| Formula | Symmetry | Case | Theory | Specific surface energy [J m-2] |
|---|---|---|---|---|
| Bi2TeS2 | R3m | (0001) surface | r²SCAN+D4 | 0.16 |